DFT results

formula & space group & theory & result \\
\hline
CmZrO4 & R-3m & r2SCAN & NN Zr–O separation 2.15 Å; Cm–O nearest-neighbor distance 2.31 Å \\
AlCu2Ti3 & P4/mmm & r2SCAN & NN Ti–Cu separation 2.70 Å; NN Al–Al separation 2.79 Å \\